DFT results

Formula  Space group  Method  Total spin moment [μB per formula unit]
orthorhombic PdAu2Se  Cmcm, #63  r²SCAN  0.00